Q: What does r²SCAN give for HfNb4Sb4 in I4/m?
A: The free-carrier plasma energy without interband screening is 2.71 eV, the minimum unscreened plasma energy over polarizations is 2.15 eV, the energy of the lowest plasmon mode is 18.47 eV, the solar absorptivity of the opaque material is 47 %, the T_vis of a 10 nm film is 26 % and the hyperbolic spectral bandwidth Δ(ħω) is 0.00 eV.

Q: What does r²SCAN give for Be2 Ge1 P4 Si1 in Pc (temperature: 300)?
A: The phonon thermal conductivity along the c axis at 300 K from r2SCAN Boltzmann transport calculations is 65.27 W/m·K.

Q: What does PBEsol+DMFT at 600 K with a fixed double counting give for Fe4 Ni3 in P1̄?
A: The spectral weight on magnetic ions normalised to the total at the poorer edge of the DMFT energy gap, assigned 0 if there is no gap or a broad band sets it is 0.00 %.

Q: What does HSE give for Ac1 Al2 Bi1 O6 in Pmc2₁?
A: The theoretical minimum direct band gap is 5.14 eV, the density is 8.66 g/cm³ and the formation energy ΔEcp relative to the most competing phases is 50 meV/atom.

Task: estimate the r²SCAN result for matsubaraite (Sr₄Ti₅Si₄O₂₂) in C2/m.
Answer: phonon cutoff frequency 1147 cm⁻¹, maximum ωLO(Γ) 1146 cm⁻¹, ⟨ωph⟩ 421 cm⁻¹, Debye temperature from the mean phonon frequency 807 K, widest gap in the phonon density of states 21 cm⁻¹ and ZPVE 78.3 meV/atom

Q: What does PET-OMAD-S (machine-learned potential) give for Cu2 Sc3 Zn1 in P4/mmm?
A: The G_VRH is 42.15 GPa, the Young's modulus (Voigt–Reuss–Hill average) is 108.5 GPa, the C11 is 121.9 GPa, the C12 is 67.25 GPa, the C13 is 67.10 GPa and the C33 is 119.2 GPa.

Q: What does r²SCAN give for Ca2 Ga3 Ni2 in C2/m?
A: The second-order elastic constant C46 is 2.0 GPa.

Task: estimate the HSE result for Ce1 O40 Sn4 Tc1 Ti14 in P1̄.
Answer: theoretical band gap 3.0 eV

Task: estimate the r²SCAN result for Al1 Ga1 Ru2 in P4/mmm.
Answer: T_vis of a 10 nm film 59 %, hyperbolic spectral bandwidth Δ(ħω) 0.00 eV and mean ε2 over 800–2500 nm (interband only, no Drude term) 9.9

Q: What does HSE give for As2 Fe1 Y6 in P6̄2m?
A: The density of states N(E) averaged over approximately EF ± 0.2 eV is 0.611 states/eV per atom, the spin polarisation of the electronic states near the Fermi level is -29.15 % and the largest local magnetic moment (spin contribution) is 2.836 Bohr magnetons.

Q: What does r²SCAN give for the Sc6 Y1 Zr1(101̄0) surface in P6̄m2 (terminated by ScZr over 2 Sc)?
A: The electron work function is 3.5 eV.

Q: What does GGA-PBEsol give for Cd1 Ge1 O4 Sn1 Zn1 in Pm?
A: The electron band mass is 0.19 m₀.

Task: estimate the r2SCAN+rVV10 shifted to the HSE06 gap result for C₁₂H₁₁CdCl₂N₅O₃ in P1̄.
Answer: E_onset (direct absorption, α = 1/μm) 3.24 eV, theoretical E_onset − Eg 0.03 eV, E_onset (direct absorption, α = 10/μm) 3.41 eV, direct absorption coefficient at 589 nm 0.00 per μm and limiting efficiency of a 0.5-micrometre-thick solar cell based on the direct absorption spectrum 2.6 %

Q: What does r2SCAN + SOC give for holes in BaAu2Se2 in I41/amd?
A: The Seebeck coefficient (1e+18 cm⁻³ doping, 300 K) is 560 μV K⁻¹, the Seebeck coefficient (1e+19 cm⁻³ doping, 300 K) is 363 μV K⁻¹, the Seebeck coefficient (1e+20 cm⁻³ doping, 300 K) is 180 μV K⁻¹ and the Seebeck coefficient (1e+21 cm⁻³ doping, 300 K) is 50 μV K⁻¹.

Task: estimate the r²SCAN result for Al1 Ga1 Se4 Zn1 in I4̄.
Answer: bulk-to-shear modulus ratio 1.63, compressional wave velocity 4.16 km/s, transverse speed of sound 2.42 km/s, mean sound velocity vm 2.68 km/s, Debye temperature θD 276 K and theoretical minimum κL 0.60 W/m·K

Task: estimate the r²SCAN result for Ti5Al2C3 in R-3m.
Answer: formation enthalpy -0.8 eV per atom